Simulation summary

According to derived from AMSET without the carriers' screening of phonons (r2SCAN's bands fitted to HSE06's, with spin-orbit coupling), and from the phonons' Boltzmann equation (r2SCAN), SrNb2Se4 (Pbcm) (temperature: 300) has a peak figure of merit with holes at 600 K for the lattice scaled from 300 K of 0.34.
According to derived from AMSET without the carriers' screening of phonons (r2SCAN's bands fitted to HSE06's, with spin-orbit coupling), and from the phonons' Boltzmann equation (r2SCAN+rVV10), Al2SiTe (I-42d) has a peak figure of merit with holes at 600 K for the lattice scaled from 300 K of 0.198.
According to derived from AMSET without the carriers' screening of phonons (r2SCAN's bands fitted to HSE06's, with spin-orbit coupling), and from the phonons' Boltzmann equation (r2SCAN), CuHg<sub>2</sub>AlS<sub>4</sub> (I-4) has a peak figure of merit with holes at 600 K for the lattice scaled from 300 K of 1.047.